* C2RhSeTi4 (P-6m2): r²SCAN zz component of the Rh electric-field-gradient tensor in its principal axis system 15.5 ×10²¹ V/m², EFG asymmetry (Rh) 0.00, zz component of the C electric-field-gradient tensor in its principal axis system 0.24 ×10²¹ V/m², EFG asymmetry (C) 0.00, zz component of the Se electric-field-gradient tensor in its principal axis system 6.70 ×10²¹ V/m², EFG asymmetry (Se) 0.00
* WSnO4 (P213): PBEsol heat of formation -1.89 eV per atom; vs experiment: WSnO4 (phase not stated): formation enthalpy -1163 kJ/mol (298 K)
* CrSiF6·4H2O (P2_1/c): HSE06 electronic dielectric constant 2.07, n 1.44, birefringence Δn 0.045, sub-bandgap reflectance 0.032, electronic contribution to the polarizability 11.1 Å³ per formula unit
* I3La3Pb (I4_132): r2SCAN+rVV10 mean Pb Bader volume 45.3 Å^3, mean La Bader volume 26.1 Å^3, mean I Bader volume 48.5 Å^3
* MnN2Se2 (C2/m): r2SCAN+rVV10 (remark: may be too low, without LO-TO splitting) maximum phonon frequency 2400 cm-1
* BiWSbO6 (C2): HSE06 computed band gap E_g 3.08 eV
* Mg3WRh4 (I4/mmm): r²SCAN unscreened free-carrier plasma energy ħω_p 2.82 eV, lowest principal unscreened plasma frequency 2.61 eV, energy of the lowest-lying plasmon 15.53 eV, opaque-surface solar absorptance α_sol 43 %, visible transmittance T_vis at a film thickness of 10 nm 20 %, width of the energy range where the principal components of Re ε differ in sign 0.00 eV
* AgCa2O8Rh3 (R3m): r²SCAN heat of formation -1.51 eV per atom